First-principles data

Calculations on Zr5AlSb3 [P63/mcm] with DFT-r2SCAN yield an imaginary part of the dielectric constant due to interband transitions at 0.5 eV of 60, an imaginary part of the dielectric constant due to interband transitions at 0.75 eV of 49, an imaginary part of the dielectric constant due to interband transitions at 1 eV of 44, an imaginary part of the dielectric constant due to interband transitions at 1.25 eV of 34, an imaginary part of the dielectric constant due to interband transitions at 1.5 eV of 31 and an imaginary part of the dielectric constant due to interband transitions at 2 eV of 20.
Calculations on Ge2Se3 [P2_1/c, No. 14] with DFT-r2SCAN yield a calculated Eg of 1.39 eV. Experimentally, Ge2Se3 (amorphous) has an optical gap of 1.8 eV.
With DFT-HSE06, we obtain for ordered Sr0.25Ca0.75Cu [P3m1, No. 156] (uniaxial strain ∥ [1-100]: -2%) a DOS within ~0.2 eV of EF of 0.448 states/eV per atom.
Calculations on Co3Ni [R-3m, No. 166] with DFT-r2SCAN yield a CIELAB lightness L* of 83, a CIE a* of 2, a b* coordinate in CIELAB colour space of 3 and a CIELAB chroma C* of 4.
With r2SCAN+U, we obtain for Ca4CoO14Si4Zn [P-4, No. 81] an effective density of states in the valence band at 300 K of 6.2e+20 cm^-3, a VB1–VB2 splitting in the spin channel of the VBM of 0.19 eV and a ΔE to VB top of opposite spin of 0.82 eV.
Calculations on Bi2Ge2Se5 [Cm, No. 8] with TM yield an electron effective mass of 0.17 mₑ.
Calculations on mobile electrons in AuInSe3Sn [Cmcm, No. 63] with r2SCAN + SOC (remark: The undoped crystal's own electrons and holes change the coefficient by 10 μV/K or more up to 10¹⁹ per cm³ at 600 K and up to 10¹⁹ at 900 K, and the second set's often at heavier doping and lower temperature too. Those values hang on the gap, and on giving electrons and holes the same relaxation time. r2SCAN usually makes a gap too narrow. HSE06 gives these bands a gap of 0.63 eV) yield a Seebeck coefficient (1e+18 cm⁻³ doping, 900 K) of -20 uV/K, a Seebeck coefficient (1e+19 cm⁻³ doping, 900 K) of -147 uV/K, a Seebeck coefficient (1e+20 cm⁻³ doping, 900 K) of -242 uV/K and a Seebeck coefficient (1e+21 cm⁻³ doping, 900 K) of -99 uV/K.
With r2SCAN+U, we obtain for NiO4Rh [I4_1md, No. 109] a ⟨V_Bader⟩(Ni) of 7.4 Å^3, a ⟨V_Bader⟩(Rh) of 10.0 Å^3 and a ⟨V_Bader⟩(O) of 10.4 Å^3.
Calculations on HfIrPtZn [I-4m2] with DFT-r2SCAN yield a volume per atom of 15.7 A^3/atom.
Calculations on C16H15CdClN2O2S [P-1, No. 2] with r2SCAN+rVV10 yield an electron effective mass of 8.60 mₑ.
With DFT-r2SCAN, we obtain for CaMgZn4 [F-43m, No. 216] an elastic tensor component C11 of 70.6 GPa, an elastic tensor component C12 of 56.8 GPa and an elastic tensor component C44 of 43.2 GPa.
Calculations on Cu3Hf4Ir2 [P-3m1, No. 164] with DFT-r2SCAN yield a spectral reflectance R(λ) at 450 nm of 47 %, a spectral reflectance R(λ) at 550 nm of 53 %, a spectral reflectance R(λ) at 633 nm of 57 % and a spectral reflectance R(λ) at 650 nm of 58 %.
Calculations on a neutral vacancy on the copper sublattice (VCu) in wurtz-stannite Cu2MgSe4Si (under copper-rich conditions) with DFT-r2SCAN yield a defect formation energy without geometry optimisation of 0.39 eV.
Calculations on As2MoNi4 [P4_2/mnm, No. 136] with DFT-r2SCAN yield a compression modulus of 206 GPa.
Calculations on AgTe2 [Pnnm, No. 58] with r2SCAN+rVV10 yield an imaginary part of the dielectric constant due to interband transitions at 3 eV of 6.5 and an imaginary part of the dielectric constant due to interband transitions at 5 eV of 8.0.
Calculations on Au7Ba4BiF32 [P1, No. 1] with DFT-r2SCAN yield a magnetization M of 0.00 μB/atom.